Computed values

PBEsol+SOC run on ScRhSb (F-43m, cubic) finished: Tc with μ* = 0.10 = 1.1 K, Tc with μ* = 0.16 = 0.20 K
DFT-r2SCAN run on ScNiGa2 (Cmcm) finished: Tc with μ* = 0.10 = 0.00 K, Tc with μ* = 0.16 = 0.00 K
PBEsol+SOC run on hexagonal Laves phase CeOs2 finished: Tc with μ* = 0.10 = 2.3 K, Tc with μ* = 0.16 = 0.99 K
DFT-r2SCAN run on BaPtSb (P-6m2, hexagonal) finished: Tc with μ* = 0.10 = 2.5 K, Tc with μ* = 0.16 = 1.3 K
DFT-r2SCAN run on Sc3As2S (Immm, orthorhombic) finished: Tc with μ* = 0.10 = 0.00 K, Tc with μ* = 0.16 = 0.00 K
DFT-r2SCAN run on CaRh3B2 (P6/mmm, hexagonal) finished: Tc with μ* = 0.10 = 0.00 K, Tc with μ* = 0.16 = 0.00 K
DFT-r2SCAN run on ScZr3O (Pm-3m, cubic) finished: Tc with μ* = 0.10 = 8.9 K, Tc with μ* = 0.16 = 5.2 K